DFT results

Formula, Space group, Case, Theory, Result
FeRu₂Ir₉, P4/mmm, -, r²SCAN+SOC, magnetocrystalline anisotropy constant 1.40 MJ/m³; MCA energy 1.5 meV per magnetic atom
Mg₂ZnSeS₂, Cmc2₁, -, r²SCAN, Fröhlich α (electrons) 0.739; polaron binding energy for electrons 33 meV; polaron-renormalized electron effective mass 0.27 mₑ; hole Fröhlich parameter α_h 1.85; hole-polaron binding energy E_b 85 meV; hole polaron effective mass 2.2 mₑ
InIrO₄, I4₁md, 193Ir Mössbauer spectrum, r²SCAN, Ir isomer shift δ (vs. Ir metal) -0.26 mm/s
La3PSe2, C2/c, -, r²SCAN+rVV10, DOS at E_F 0.41 per eV per atom
Ba₂CuO₃, Immm, "(100) surface, 7.5 Å slab", GGA-PBEsol, surface energy per unit area 0.96 J/m2
La5Ni5Cu2, C2/m, -, r²SCAN, absorptive part of the interband relative permittivity at 0.5 eV 93; absorptive part of the interband relative permittivity at 0.75 eV 44; absorptive part of the interband relative permittivity at 1 eV 28; absorptive part of the interband relative permittivity at 1.25 eV 26; absorptive part of the interband relative permittivity at 1.5 eV 26; absorptive part of the interband relative permittivity at 2 eV 22
Zr₂VMn₃, R3̄m, -, r²SCAN, cell volume per atom 16.7 A^3/atom
NiCoCrO₄, P4₁22, -, r²SCAN+U, effective density of states in the valence band at 300 K 4.4e+19 per cm³; splitting between the top valence band and the next same-spin band 0.22 eV; energy separation between the spin-up and spin-down valence-band maxima 1.23 eV